{"compound": "InMg2N", "space_group": "#164", "method": "PBEsol", "cell volume (Z = 1) [Å³]": 67.04}